Computed values

Calculations on ordered Hf₀.₅Zr₀.₅S₃ (space group Pm) (scheme: MBD-FI, parts: layers) with HSE06 without dispersion (on r2SCAN+rVV10's structures) yield an exfoliation energy in HSE06 without a dispersion term of -1.9 meV/Å².